{"formula": "aluminum nitride", "sg": "Fm-3m", "case": "-3.6% (001) biaxial strain, out-of-plane dimension fixed", "xc": "r2SCAN+D3(BJ)-ATM", "lowest ω_opt(Γ) (< 0 if imaginary) [cm-1]": 450.0, "mean clamped-ion dielectric constant": 4.562, "polarization-averaged long-wavelength refractive index": 2.136, "optical birefringence (extraordinary minus ordinary)": 0.037, "experiment": "unstrained AlN (P63mc): electronic permittivity = 4.6; unstrained AlN (wurtzite, P63mc): refractive index = 2.15 (300 K, infrared)"}
{"formula": "HfCu2Ca2S5", "sg": "C2/m", "case": "T/K = 300", "xc": "r²SCAN", "κ_lat (a axis) [W/m-K]": 1.3, "b-axis lattice thermal conductivity [W/m-K]": 2.8, "LTC along the c-axis [W/m-K]": 1.2}
{"formula": "PaSr2O4", "sg": "Pbam", "xc": "r²SCAN", "compression modulus [GPa]": 103}
{"formula": "Ni3CuO6", "sg": "P-1", "case": "double counting: following, bands: pbesol, kelvin: 600", "xc": "PBEsol+DMFT at 600 K, paramagnetic", "paramagnetic DMFT band gap [eV]": 0.0, "maximum single-axis long-lived local moment of the paramagnetic phase from DMFT [μB]": 0.96, "largest equal-time local moment ⟨m_z²⟩^(1/2) from dynamical mean-field theory (DMFT) [μB]": 1.40}
{"formula": "HfScAs2", "sg": "R-3m", "xc": "r²SCAN", "EFG tensor eigenvalue V_zz for Sc [×10²¹ V/m²]": 0.38, "EFG asymmetry parameter η at the Sc site": 0.00, "magnitude of e²qQ/h at the Sc site [MHz]": 2.04, "highest Sc NQR frequency [MHz]": 0.438, "EFG tensor eigenvalue V_zz for Hf [×10²¹ V/m²]": -2.86, "EFG asymmetry parameter η at the Hf site": 0.00}
{"formula": "Rh7La2", "sg": "R-3m", "xc": "r²SCAN", "ω_p [eV]": 3.38, "r.m.s. Fermi speed [×10⁵ m/s]": 2.95, "product of electrical resistivity ρ and carrier mean free path λ [×10⁻¹⁶ Ω m²]": 13.8, "lowest plasma frequency ω_p [eV]": 2.33, "ω_p,max [eV]": 3.80, "ρ_0λ along the best axis [×10⁻¹⁶ Ω m²]": 11.4}
{"formula": "wurtzite-derived Mg2PN3", "case": "neutral P monovacancy (VP), P-rich conditions", "xc": "r²SCAN", "formation energy before relaxation [eV]": 13.13, "change in net magnetic moment [μB]": 1}
{"formula": "Sc5BiSiSe3S2", "sg": "Cm", "xc": "r²SCAN", "⟨d_NN⟩ (Bi site, 6-fold coordination) [angstrom]": 3.065}
{"formula": "GaOF", "sg": "P41212", "xc": "r²SCAN", "shear modulus [GPa]": 31.4, "Young's modulus [GPa]": 84.7, "Poisson's ratio": 0.35, "ρ [g cm⁻³]": 5.20, "K [GPa]": 60.0, "universal anisotropy index A^U": 5.6}
{"formula": "AlCuPdSr", "sg": "R3m", "xc": "r²SCAN", "unscreened Drude plasma energy [eV]": 6.00, "minimum Drude plasma frequency over polarization directions [eV]": 3.02, "position of the lowest plasmon resonance [eV]": 7.07, "plasmonic quality factor −ε_1/ε_2 at 633 nm": 1.5, "α_s (opaque sample) [%]": 31, "T_lum (film thickness 10 nm) [%]": 58}
{"formula": "(101) Cs4Sb2I3Cl9 surface", "sg": "P4mm", "case": "alternative termination", "xc": "r²SCAN", "surface energy per unit area [J/m^2]": 0.1}
{"formula": "I4/mmm TaNi2(110) on Fm-3m MgSe(100)", "xc": "r2SCAN+rVV10", "shortest distance across the interface [angstrom]": 2.57, "interface dipole [eV]": 1.60}